Simulation summary

Within r2SCAN meta-GGA, tetragonal PrBi<sub>2</sub>O<sub>4</sub>Br (space group P4/mmm) is found to have a volume of the conventional unit cell (8 atoms) of 147.0 Å³ and a volume per atom of 18.37 Å³.
Within r2SCAN meta-GGA, orthorhombic NaSr<sub>4</sub>SiS<sub>4</sub> (space group Pban) is found to have a volume of the conventional unit cell of 2151 Å³ and a number of atoms in the cell of 80.